Hf3Bi2Te2 (C2/m, no. 12) by r²SCAN+rVV10 -> CIELAB lightness L* 70, CIE 1976 a* coordinate -1, yellowness (b*) -2, C*ab 2
Y2Ir4AlSn3 (P-4m2, no. 115) by DFT (r2SCAN) -> CIELAB lightness L* 75, CIE 1976 a* coordinate -2, yellowness (b*) 2, C*ab 3
YMg2Pt2 (Cmc21, no. 36) by DFT (r2SCAN) -> CIELAB lightness L* 81, CIE 1976 a* coordinate 2, yellowness (b*) 7, C*ab 8
SrAg11Zn (C2/m, no. 12) by DFT (r2SCAN) -> CIELAB lightness L* 93, CIE 1976 a* coordinate 0.00, yellowness (b*) 3, C*ab 3
Hf4C3N (Pm-3m, no. 221) by DFT (r2SCAN) -> CIELAB lightness L* 64, CIE 1976 a* coordinate 1, yellowness (b*) 0.00
Sc3Hf4NbN8 (R-3m) by DFT (r2SCAN) -> CIELAB lightness L* 89, CIE 1976 a* coordinate -6, yellowness (b*) 43, C*ab 43
InTi3Se6 (P-3m1, no. 164) by r²SCAN+rVV10 -> CIELAB lightness L* 67, CIE 1976 a* coordinate 8, yellowness (b*) 7, C*ab 11
Ca2Ir3Al9 (Cmcm, no. 63) by DFT (r2SCAN) -> CIELAB lightness L* 64, CIE 1976 a* coordinate 5, yellowness (b*) -13, C*ab 14